Computed values

| formula | symmetry | system | method | magnetic moment [μB per atom] |
|---|---|---|---|---|
| strontium lanthanum silicide (SrLa$_3$Si$_4$) | No. 44 | - | r2SCAN+rVV10 | 0.00 |
| NiPt$_5$Fe$_2$ intermetallic | No. 139 | -3.6% isotropic strain within the (001) plane | DFT (PBEsol) | 1.07 |